First-principles data

hexagonal MoNiCu (11-20) (space group No. 187) (film thickness 10.2 Å) was studied in SevenNet-0 (machine-learned potential), where its surface energy σ equals 1.83 J/m².

monoclinic AgInI₄ (100) (space group No. 13) was studied in r2SCAN+rVV10, where its surface energy σ equals 0.22 J/m².

Within r2SCAN+SOC, the (10-10) surface of YbZnSn (space group P63mc) (4.0 Å film) (remark: doubtful: it includes the strain energy of another functional's geometry) is found to have a surface energy σ of 1.07 J/m².

Within DFT-r2SCAN, cubic TiW₃ (111) (space group No. 225) is found to have a surface energy σ of 3.34 J/m².

A (10-1) slab of kermesite (Sb₂OS₂) (S termination above S and 2 Sb) was studied in r2SCAN+rVV10, where its surface energy σ equals 0.21 J/m².

Within HISS, the (010) surface of RuIrCo3 (space group Imm2) (7.1 Å film) (remark: doubtful: it includes the strain energy of another functional's geometry) is found to have a surface energy σ of 1.26 J/m².

Within r2SCAN+rVV10, cubic ordered GaSb₀.₇₅As₀.₂₅ (111) (space group No. 215) (remark: may be polar) is found to have a surface energy σ of 0.90 J/m².

cubic ScMgRhSn (111) (space group No. 216) was studied in DFT-PBEsol (remark: may be polar), where its surface energy σ equals 1.13 J/m².

The (110) surface of FeNi7 (space group Fm-3m) (ending in half a plane of Ni over FeNi3) was studied in DFT-r2SCAN, where its surface energy σ equals 2.56 J/m².

Within DFT-HSE06, tetragonal Hf₄NbZn₅ (101) (space group No. 123) (film thickness 9.8 Å) (remark: doubtful: it includes the strain energy of another functional's geometry) is found to have a surface energy σ of 1.99 J/m².

trigonal Pb₂PoO₆ (0001) (space group No. 162) was studied in DFT-r2SCAN, where its surface energy σ equals 0.76 J/m².

Within r2SCAN+rVV10, NaCl-type SnSb (100) (SnSb termination above SnSb) is found to have a surface energy σ of 0.48 J/m².

The (221) surface of Heusler Rh2MnSn (space group Fm-3m) was studied in DFT-r2SCAN, where its surface energy σ equals 1.78 J/m².

The (310) surface of InGa3As4 (space group P-43m) was studied in r2SCAN+rVV10, where its surface energy σ equals 0.93 J/m².

orthorhombic Ti₂ZnAl₃ (100) (space group No. 65) (film thickness 5.8 Å) was studied in vdW-DF3-opt1 (remark: doubtful: it includes the strain energy of another functional's geometry), where its surface energy σ equals 2.00 J/m².

Within DFT-r2SCAN, orthorhombic HoWB₄ (211) (space group No. 55) (HoWB₄ termination above HoWB₄) is found to have a surface energy σ of 2.53 J/m².